First-principles data

We ran DFT (r2SCAN) on a neutral Pd vacancy in ZrAl3-type Pd3In [I4/mmm] (site 4d at 0 0.5 0.25, Pd-rich) and found that its unrelaxed defect formation energy is 1.22 eV and its ΔM_net is 0.0 Bohr magnetons.
We ran DFT (r2SCAN) on a neutral Ca vacancy (V_Ca) in Ba3Ca2Si2N6 [C2/c, monoclinic] (Ca-rich limit) and found that its unrelaxed defect formation energy is 6.35 eV.